Calculated properties

| compound | space group | method | remark | result |
|---|---|---|---|---|
| Ag$_{3}$InHfTe$_{4}$ | P$\bar{4}$3m | r2SCAN+rVV10 | - | Hf–Te nearest-neighbor distance 2.72 Å; Ag–Te nearest-neighbor distance 2.86 Å; In–Te nearest-neighbor distance 3.11 Å |
| FrLiS | P4/nmm | r2SCAN+rVV10 | - | mean Bader basin volume V$_{Bader}$ of Fr 39.7 Å³; mean Bader basin volume V$_{Bader}$ of Li 3.7 Å³; mean Bader basin volume V$_{Bader}$ of S 37.0 Å³ |
| alumina with a crystalline NbZrC$_{2}$ metal gate | - | r²SCAN | a learned potential made the glass; this method failed its lab check | effective work function of the metal on the dielectric 3.857 eV |
| Pb$_{2}$TmPaS$_{6}$ | R3 | r2SCAN+rVV10 shifted to the HSE06 gap | 4f levels left out | direct absorption edge (α = 1 μm⁻¹) 2.91 eV; calculated offset of the absorption onset above the band gap 0.30 eV; direct absorption edge (α = 10 μm⁻¹) 3.13 eV; direct absorption coefficient at 589 nm 0.00 per μm; ideal PCE at 0.5 μm absorber thickness (direct transitions only) 5.1 % |